Calculated properties

TaSiAs (No. 129) | r2SCAN | ħω_p (r²SCAN): 2.76 eV | electron-phonon resistivity at 77 K in the Ziman approximation: 5.90 μΩ·cm | temperature coefficient of the phonon-limited resistivity at 300 K in r2SCAN: 0.38 % per K | Drude relaxation time at 300 K (r2SCAN): 15.1 fs | resistivity ratio of the least conductive to the most conductive direction at the r2SCAN level: 1.02 | ρph(300 K) along the best-conducting direction (r2SCAN): 42.26 μΩ·cm
ThOs2Si2 (I4/mmm) | r2SCAN | ħω_p (r²SCAN): 4.30 eV | electrical resistivity of a square nanowire 8 nm wide at 300 K (r2SCAN): 23.0 μΩ·cm | phonon contribution to the resistivity at 77 K (Ziman formula, r2SCAN meta-GGA): 3.85 μΩ·cm | temperature coefficient of the phonon-limited resistivity at 300 K in r2SCAN: 0.368 % per K | Drude relaxation time at 300 K (r2SCAN): 11.7 fs | electrical resistivity anisotropy ratio (max/min): 2.41
ScAg4 (No. 87) | r2SCAN | ħω_p (r²SCAN): 4.42 eV | electrical resistivity of a square nanowire 8 nm wide at 300 K (r2SCAN): 23.9 μΩ·cm | phonon contribution to the resistivity at 77 K (Ziman formula, r2SCAN meta-GGA): 1.67 μΩ·cm | temperature coefficient of the phonon-limited resistivity at 300 K in r2SCAN: 0.36 % per K | Drude relaxation time at 300 K (r2SCAN): 25.5 fs | electrical resistivity anisotropy ratio (max/min): 1.05